We ran DFT-PBEsol on zinc-blende cobalt mononitride (uniaxially strained by -3% along [110]) and found that its minimum optical phonon frequency ω_min at the Γ point (imaginary modes negative) is 630.6 cm⁻¹.